Simulation summary

manganese(III) fluoride (MnF₃) (Immm) | r2SCAN+U | unit cell volume: 98.72 Å³ | number of atoms in the cell: 8 | volume per atom: 12.34 Å³
Ga6As5N (P31m) | MACE-MPA-0+D3(BJ) (machine-learned potential) | unit cell volume (12 atoms): 246.4 Å³
fluorite-type lutetium dihydride | LDA | unit cell volume (Z = 4): 118.3 Å³
CaAg7Al5 (Imm2) | r2SCAN | unit cell volume: 458.4 Å³ | number of atoms in the cell: 26